Calculated properties

PBEsol+DMFT at 600 K with a fixed double counting predicts that Cu<sub>5</sub>Mn (space group C2/m, monoclinic) has a DMFT magnetic-ion character of the band-edge states (lesser of the two edge values, 0 if there is no gap or a broad band defines it) of 0.00 %.
r²SCAN+SOC gives Ni2Pd3Pt2 (space group C2/m) a magnetic hardness parameter of 3.66, a BH_max limit of 39 kJ/m³ and a spin-only magnetisation of 0.44 T.
DFT (r2SCAN) gives Gd<sub>2</sub>O<sub>7</sub>Si<sub>2</sub> (space group P2<sub>1</sub>/c, monoclinic) a magnetic moment per atom of 0.00 μB/atom.
r²SCAN+rVV10 with HSE06 band edges predicts that an Au(111)/GaPO<sub>4</sub>(01−12) (berlinite structure) stack has a Schottky barrier to the conduction band of 2.37 eV.
DFT (r2SCAN) gives La<sub>6</sub>O<sub>12</sub>Te (space group R-3, rhombohedral) (at 600 K) an intragrain lattice thermal conductivity along a for a grain size of 100 nm of 1.9 W/(m·K), a phonon thermal conductivity in the b direction inside one 100 nm grain of 1.9 W/(m·K) and an intragrain lattice thermal conductivity along c for a grain size of 100 nm of 2.1 W/(m·K).
DFT (r2SCAN) predicts that SbZr (space group Cmcm, orthorhombic) has a calculated electronic band gap of 0.00 eV.
DFT (r2SCAN) gives Rb2Se2O7 (space group C2/c) a C<sub>11</sub> of 41.1 GPa, a C<sub>12</sub> of 11.7 GPa, a C<sub>13</sub> of 14.1 GPa, a C<sub>22</sub> of 45.0 GPa, a C<sub>23</sub> of 11.2 GPa and a C<sub>33</sub> of 44.3 GPa.
hybrid DFT (HSE06) gives Va<sub>N</sub> in non-crystalline Al<sub>50</sub>N<sub>50</sub> (mean over sites) (remark: this method failed its lab check in oxides; a learned potential made the glass) an effective Hubbard U in charge state +2 of -0.21 eV and an effective Hubbard U in charge state +1 of 2.11 eV.
DFT (r2SCAN) predicts that GeHf (space group Fm-3m, cubic) has a mean α<sub>L</sub> (1000 K) of 8.1 ×10⁻⁶ K⁻¹ and a mean α<sub>L</sub> (1300 K) of 8.1 ×10⁻⁶ K⁻¹.
PET-OMat-S+D3(BJ) (machine-learned potential) gives Cd3Hg2S4Te (space group R3m) a lowest ω<sub>opt</sub>(Γ) (< 0 if imaginary) of 15.40 cm^-1.
r²SCAN+SOC predicts that AgCdNaSe<sub>2</sub> (space group P3m1, trigonal) has a spin splitting of the valence band of 0.00 meV, a conduction-band spin splitting of 0.00 meV and a conduction-band spin-splitting coefficient α of 0.10 eV Å.
DFT (r2SCAN) predicts that Al<sub>2</sub>Co<sub>2</sub>Y (space group I4/mmm, tetragonal) has a calculated electronic band gap of 0.00 eV.
HSE06+SOC gives electron carriers in N<sub>3</sub>PSr<sub>2</sub> (space group Cmce, orthorhombic) a peak relaxation-time-normalized power factor at 300 K of 7.6 ×10¹⁰ W/(m K² s), a peak relaxation-time-normalized power factor at 600 K of 23 ×10¹⁰ W/(m K² s) and a peak relaxation-time-normalized power factor at 900 K of 39 ×10¹⁰ W/(m K² s).
DFT (r2SCAN) predicts that AgCr<sub>2</sub>O<sub>8</sub>Pa (space group I-4m2, tetragonal) has a band gap pressure coefficient of -13.8 meV/GPa, a calculated change in band gap per unit volumetric strain of 1.97 eV, a calculated dE_g^dir/d ln V of 1.17 eV, a d ln M/d ln V of 0.17 and a K of 143 GPa.
DFT (r2SCAN) predicts that Ga<sub>2</sub>Ge<sub>3</sub>In (space group Cm, monoclinic) has a V/N of 22.8 Å³/atom.
DFT (r2SCAN) predicts that La2In3Si (space group Pmm2) has a density ρ of 6.54 g/cm^3.
B3LYP predicts that Ti3SnO8 (space group C2/m) has a calculated electronic band gap of 5.17 eV.
DFT (r2SCAN) predicts that GeLiMg (space group Pnma, orthorhombic) (no spin) has a density ρ of 3.25 g/cm^3, a cohesive energy E<sub>c</sub> of 2.66 eV atom⁻¹ and a DOS at E<sub>F</sub> of 0.247 per eV per atom.
DFT (r2SCAN) gives a RuSc<sub>2</sub>Zn<sub>3</sub>(01-12) slab (space group R-3m, rhombohedral) (top layer a half layer of Zn, then Sc) an E<sub>surf</sub> of 1.63 J m⁻².
DFT (r2SCAN) gives FLaTe (space group P4/nmm, tetragonal) an ab-plane effective electron mass of 0.36 mₑ and an electron effective mass along c of 1.3 mₑ.
r²SCAN+rVV10 predicts that a film of Pd<sub>3</sub>S(001) (Cmcm) on Dy(10-10) (P6<sub>3</sub>/mmc) has a separation work of 3.97 J m⁻² and a smallest cross-interface atomic separation of 2.48 Å.
hybrid DFT (HSE06) gives AgBi<sub>2</sub>FS<sub>3</sub> (space group P2<sub>1</sub>/m, monoclinic) a calculated electronic band gap of 1.25 eV.
DFT (r2SCAN) gives O<sub>5</sub>Sc<sub>2</sub>Si (space group I4<sub>1</sub>/amd, tetragonal) a one-dimensional rms displacement of Sc atoms at 0 K of 0.043 Å, a one-dimensional rms displacement of Si atoms at 0 K of 0.039 Å and a one-dimensional rms displacement of O atoms at 0 K of 0.056 Å.
HSE06+SOC gives electron carriers in RhSnTe (space group P2<sub>1</sub>/c, monoclinic) a peak relaxation-time-normalized power factor at 300 K of 21 ×10¹⁰ W/(m K² s), a peak relaxation-time-normalized power factor at 600 K of 58 ×10¹⁰ W/(m K² s) and a peak relaxation-time-normalized power factor at 900 K of 88 ×10¹⁰ W/(m K² s).